Ba2BiSbO6 (Fm-3m) by HSE06 hybrid DFT => total magnetic moment per atom 0.00 μB per atom